[PET-OMat-S (machine-learned potential)] SrCa (P4/mmm): cell volume V = 96.36 Å³, number of atoms in the cell = 2
[hybrid DFT (HSE06)] magnesium lanthanum nickel phosphide (MgLaNi2P2) (P-3m1): unit cell volume (Z = 1) = 94.95 Å³
[DFT-PBE] Fe9Au2Ga10 intermetallic (C2/m): volume of the conventional unit cell (42 atoms) = 597.2 Å³, volume per atom = 14.22 Å³
[r2SCAN+rVV10] SnMgGe2Cl8 (P-1): unit cell volume = 316.3 Å³, number of atoms in the cell = 12, volume per atom = 26.36 Å³
[r2SCAN+U] NiSnS2O8 (C2/m): volume of the conventional unit cell (Z = 2) = 307.2 Å³
[DFT-PBEsol] Ir (P63/mmc): unit-cell volume (4 atoms) = 56.22 Å³
[r2SCANh] SbB2O4F (P31): volume of the unit cell (Z = 3) = 251.8 Å³
[DFT (r2SCAN)] InSb (R-3m): cell volume V (hexagonal axes, 6 atoms) = 169.2 Å³, volume per atom = 28.20 Å³
[DFT (r2SCAN)] zirconium aluminum silicide (ZrAl2Si2) (P-3m1): unit-cell volume = 90.67 Å³, number of formula units Z = 1
[vdW-DF3-opt2] ThTe2I2 (C2/m): cell volume (20 atoms) = 780.4 Å³, volume per atom = 39.02 Å³
[DFT-PBEsol] potassium indium hydride (KInH2) (Cmcm) (remark: doubtful: two programs disagree under PBEsol): cell volume (Z = 4) = 334.9 Å³, volume per atom = 20.93 Å³
[SevenNet-0 (machine-learned potential)] Rb2TeBrF6 (Fm-3m): unit cell volume (Z = 4) = 971.9 Å³, volume per atom = 24.30 Å³
[r2SCAN+rVV10] CdSeO3·H2O (Pnma): conventional cell volume (32 atoms) = 378.2 Å³
[MACE-MPA-0+D3(BJ) (machine-learned potential)] InAl5Sb6 (P31m): cell volume V (12 atoms) = 357.3 Å³
[optB88-vdW] strontium zincate (Cmcm): cell volume V = 226.0 Å³, number of formula units Z = 4, volume per atom = 14.12 Å³
[DFT-PBE] niobium tantalum carbide (NbTa5C6) (P-3m1): cell volume V (12 atoms) = 134.6 Å³, volume per atom = 11.22 Å³
[DFT-PBEsol] Al3GaP3As (R3m): volume of the unit cell (hexagonal axes, 24 atoms) = 503.2 Å³, volume per atom = 20.97 Å³
[rev-vdW-DF2] GaBN2 (P-62m): unit-cell volume (12 atoms) = 138.0 Å³
[HISS] Au4SnSiSb2 (Imma): unit-cell volume = 685.0 Å³, number of atoms in the cell = 32
[DFT-PBEsol] lanthanum selenide (La3Se4) (I-43d): cell volume V (Z = 4) = 716.2 Å³
[DFT (r2SCAN)] Ta14V (P42/mnm): unit cell volume = 542.4 Å³, number of formula units Z = 2, volume per atom = 18.08 Å³
[hybrid DFT (HSE06)] alpha-PbO2-type germanium(IV) oxide: unit cell volume = 109.0 Å³, number of formula units Z = 4
[DFT (r2SCAN)] lithium calcium scandium oxide (LiCa2ScO4) (C2): unit cell volume = 192.3 Å³, number of formula units Z = 2
[PET-OMat-S (machine-learned potential)] gallium aluminum phosphide (Ga4AlP5) (R3m): unit cell volume (hexagonal axes, 30 atoms) = 626.0 Å³, volume per atom = 20.87 Å³